C6H3B3F9K3 (P-1) was studied in r2SCAN+rVV10, where its C24 equals 8.8 GPa, its C25 equals 0.0 GPa, its C26 equals -1.2 GPa, its C34 equals 6.3 GPa, its C35 equals -1.6 GPa and its C36 equals -5.4 GPa.
C10H24CdCl2N4S2 (P-1) was studied in r2SCAN+rVV10, where its C44 equals 7.5 GPa, its C55 equals 5.5 GPa, its C66 equals 5.9 GPa, its C14 equals -0.4 GPa, its C15 equals -0.7 GPa and its C16 equals 1.5 GPa.